{"compound": "Ir₂FeHf", "space_group": "P4/mmm", "method": "GGA-PBEsol", "C12 [GPa]": 158.5, "C13 [GPa]": 212.5, "C33 [GPa]": 382.6, "C44 [GPa]": 153.2, "max. atomic spin moment ms [Bohr magnetons]": 1.933, "Poisson's ratio (Hill)": 0.289}
{"compound": "SnCoFeCr", "space_group": "F-43m", "method": "GGA-PBEsol", "C12 [GPa]": 188.8, "C44 [GPa]": 109.0, "max. atomic spin moment ms [Bohr magnetons]": 1.879, "Poisson's ratio (Hill)": 0.367}
{"compound": "B2 PuSe", "method": "r²SCAN", "C12 [GPa]": 57.14, "C44 [GPa]": 41.86, "max. atomic spin moment ms [Bohr magnetons]": 5.663, "Poisson's ratio (Hill)": 0.292, "polycrystalline P-wave velocity [km/s]": 3.360, "vt (polycrystal) [km/s]": 1.819}